DFT results

## Pd3V2S8 [P-3m1]
r2SCAN+rVV10 results
energy above hull: 53 meV/atom
cohesive energy: 4.34 eV/atom
density: 3.91 g/cm³

## Ni8BAs2 [C2/m]
DFT-r2SCAN results
states at the Fermi level: 0.46 per eV per atom